1. orthorhombic SiSe (100) (Pnma, #62): r2SCAN+D4 surface energy σ 0.39 J m-2
2. orthorhombic ordered Sb2Se1.5S1.5 (012) (Pmc21, #26): r2SCAN+rVV10 surface energy σ 0.31 J m-2
3. AuCu3-type YSn3 (Pm-3m), (111) surface: r2SCAN meta-GGA surface energy σ 0.44 J m-2
4. Ta2O3(TeO3)2 (P21/c), (10-1) surface: r2SCAN meta-GGA (remark: perhaps lowered by a distortion) surface energy σ 0.95 J m-2
5. Ac4Mg7Ge6 (C2/m), (100) surface: r2SCAN meta-GGA surface energy σ 0.79 J m-2
6. orthorhombic Pd2Ga (101) (Pnma, #62): r2SCAN meta-GGA surface energy σ 1.51 J m-2
7. monoclinic ScHf6Zr3N12 (10-1) (P2/m, #10): DFT-LDA surface energy σ 1.99 J m-2
8. monoclinic ZrO2 (010) (C2/m, #12), 7.4 Å film: DFT-LDA (remark: doubtful: it includes the strain energy of another functional's geometry) surface energy σ 1.60 J m-2 [measured: ZrO2 (monoclinic, P21/c): mean surface energy = 3.4 J/m² (surface enthalpy, anhydrous surface, averaged over facets, calorimetry on nanoparticles)]